TM run on CN3Ti4 in Cmmm finished: electronic density of states near the Fermi level (within about 0.2 eV) = 0.368 states/eV per atom